Computed values

crystal  symmetry  method  result
GaBrI₂  C2/m  r²SCAN+D3(BJ)  conventional cell volume (16 atoms) 651.8 Å³
MgMnNiAl  F-43m  DFT-r2SCAN  unit cell volume 224.2 Å³; number of formula units Z 4
HfPtGe  Pnma  DFT-PBEsol  unit cell volume (12 atoms) 198.2 Å³; volume per atom 16.52 Å³
MoPb2  P6222  DFT-r2SCAN  volume of the conventional unit cell 198.6 Å³; number of atoms in the cell 9; volume per atom 22.06 Å³
hcp cadmium  -  DFT-PBEsol  cell volume V 40.92 Å³; number of atoms in the cell 2
copper germanium sulfide (Cu₂GeS₃)  Imm2  DFT-r2SCAN  unit cell volume (12 atoms) 219.6 Å³
YNbCoAu  Amm2  DFT-PBEsol  unit cell volume 145.9 Å³; number of atoms in the cell 8
Zr₃Pb₂H₄  I4/mmm  DFT-r2SCAN  unit-cell volume (Z = 2) 257.6 Å³
ScIn7N8  C2/m  PET-OMat-S (machine-learned potential)  conventional cell volume 412.2 Å³; number of formula units Z 2
MgSnAsSb  R3m  PET-OMat-S (machine-learned potential)  unit-cell volume (hexagonal axes, 12 atoms) 383.4 Å³
TiMoPbC  P63mc  PET-OMat-S (machine-learned potential)  unit cell volume 125.6 Å³; number of atoms in the cell 8; volume per atom 15.71 Å³
Ca₂InBi₅  I4/mmm  DFT-HSE06  volume of the unit cell 479.0 Å³; number of atoms in the cell 16
Zr3Fe4Sn4  Pnma  DFT-r2SCAN  cell volume 795.5 Å³; number of formula units Z 4; volume per atom 18.08 Å³
Ba2Ag2WTe5  P-3  DFT-r2SCAN  conventional cell volume 1973 Å³; number of atoms in the cell 60; volume per atom 32.89 Å³
MgYScNi₂  I-4m2  DFT-r2SCAN  volume of the conventional unit cell (10 atoms) 189.1 Å³
alpha-Bi2SeO5  Aem2  rVV10  unit-cell volume (Z = 8) 1051 Å³; volume per atom 16.43 Å³